Simulation summary

orthorhombic Ag2BaGe6Sr (space group Amm2, #38); r2SCAN meta-GGA; crystallographic density Dx: 6.471 g/cm3; average nearest-neighbour interatomic distance: 2.793 Å; lattice constant c: 10.49 Å; mean nearest-neighbour (NN) distance of strontium for a coordination number of 18: 3.556 Å; mean nearest-neighbour (NN) distance of barium for a coordination number of 18: 3.564 Å
tetragonal Al2FeRu3 (space group P4/mmm, #123); r2SCAN meta-GGA; crystallographic density Dx: 8.71 g/cm3; formation energy with respect to competing phases: 27 meV/atom; cohesive energy: 5.60 eV atom⁻¹; electronic DOS g(EF): 0.69 per eV per atom
orthorhombic GeHgKRb (space group Ama2, #40); r2SCAN+rVV10; crystallographic density Dx: 4.82 g/cm3; formation energy with respect to competing phases: 25 meV/atom; cohesive energy: 1.87 eV atom⁻¹
orthorhombic AgCoF4 (space group Cmmm, #65); r2SCAN+U (remark: elastically unstable); crystallographic density Dx: 4.87 g/cm3